| Compound | Space group | System | Method | Remark | Result | observed |
|---|---|---|---|---|---|---|
| rhombohedral Co$_{12}$PrB$_{6}$ | R$\bar{3}$m | - | r2SCAN | - | site moments without 4f moments (Pr) -0.09 μB; site moments without 4f moments (B) -0.07 μB | - |
| orthorhombic Ca<sub>6</sub>Au<sub>5</sub>P | Cmmm | - | r2SCAN | - | reflectance (450 nm) 51 %; reflectance (550 nm) 53 %; reflectance (633 nm) 62 %; reflectance (650 nm) 63 % | - |
| orthorhombic TiSi (210)/orthorhombic TiGe<sub>2</sub> (111) interface | - | - | r2SCAN+rVV10 | - | work of separation 2.44 J/m²; shortest distance across 2.47 Å; contact potential 0.0241 eV | - |
| Sr2NiRhIn4 | Amm2 | - | r2SCAN | - | unscreened plasma energy of free electrons 4.10 eV; least unscreened plasma energy over polarisations 3.40 eV; lowest plasmon 11.58 eV; plasmonic quality −ε1/ε2 at 633 nm 0.21; sunlight absorbed by an opaque piece 41 %; daylight through a 10 nm film 35 % | - |
| triclinic ordered Cs<sub>0.5</sub>K<sub>0.5</sub>CoCl<sub>4</sub> | P-1 | - | r2SCAN+U+rVV10 | - | hole mass (at 10° from [011]) 3.4 m_e; hole mass (at 24° from b) 15 m_e; hole mass (at 4° from the normal to the bc plane) 49 m_e | - |
| VO2 | C2/c | - | r2SCAN+U | - | energy above hull 66 meV/atom; density 4.06 g/cm³ | VO2 (monoclinic, P21/c): density = 4.65 g/cm³ (X-ray density) |
| monoclinic Mg<sub>3</sub>MnSe<sub>4</sub> | P2/c | - | r2SCAN | - | nearest neighbours (Mn–Se) 2.72 Å; nearest neighbours (Mg–Se) 2.73 Å | - |
| monoclinic As<sub>2</sub>Se<sub>3</sub> (010)/rhombohedral Sr<sub>2</sub>NBr (10-14) interface | - | - | r2SCAN+rVV10 | - | work of separation 0.531 J/m²; shortest distance across 3.09 Å; interface dipole 1.12 eV | - |
| wurtzite GaN | - | (C<sub>Ga</sub> + P<sub>N</sub>) complex | r2SCAN | C_Ga–P_N(+1) can rearrange into a lower defect; C_Ga–P_N can rearrange into a lower defect | binding energy (positive if they attract) (C_Ga(+1) + P_N(0) → C_Ga–P_N(+1)) 1.59 eV | - |
| tetragonal LaPtAs | I4<sub>1</sub>md | - | BEEF-vdW | without LO-TO splitting | highest zone-center phonon frequency 216 cm⁻¹ | - |
| tetragonal TiTa<sub>2</sub>Mo<sub>3</sub> | P4/mmm | - | r2SCAN | - | lowest optical phonon at the zone centre (negative if imaginary) 57.87 cm⁻¹ | - |
| cubic ScHfFe<sub>4</sub> | F-43m | - | r2SCAN | - | permittivity at 633 nm (ε1) -1.8; permittivity at 633 nm (ε2) 32 | - |
| tetragonal Ba<sub>2</sub>Zn<sub>4</sub>InSi<sub>3</sub> | P-4m2 | - | r2SCAN | - | states at the Fermi level per eV per atom of its element (Ba 5d) 0.25; states at the Fermi level per eV per atom of its element (Zn 3d) 0.010; states at the Fermi level per eV per atom of its element (In 5s) 0.066; states at the Fermi level per eV per atom of its element (In 5p) 0.31; states at the Fermi level per eV per atom of its element (Si 3p) 0.29 | - |
| trigonal ordered Hf<sub>0.5</sub>Zr<sub>0.5</sub>Sb<sub>0.5</sub>As<sub>0.5</sub> | P-3m1 | - | r2SCAN | - | unscreened plasma energy of free electrons 2.50 eV; least unscreened plasma energy over polarisations 2.10 eV; lowest plasmon 18.19 eV; sunlight absorbed by an opaque piece 48 %; daylight through a 10 nm film 27 %; width of hyperbolic range 0.00 eV | - |
| monoclinic VF<sub>5</sub> | P2<sub>1</sub> | spin polarization neglected | r2SCAN+U+rVV10 | - | formation energy -2.77 eV per atom | VF5 (orthorhombic, Pnma): formation enthalpy = -1481 kJ/mol |
| monoclinic SiP<sub>2</sub>O<sub>7</sub> | - | holes in the valence band | HSE06 + spin-orbit coupling | The holes are so heavy that they may hop rather than move in bands, which the calculation assumes | Seebeck coefficient at 600 K (doping 1e+18 per cm³) 803 μV/K; Seebeck coefficient at 600 K (doping 1e+19 per cm³) 604 μV/K; Seebeck coefficient at 600 K (doping 1e+20 per cm³) 406 μV/K; Seebeck coefficient at 600 K (doping 1e+21 per cm³) 212 μV/K | - |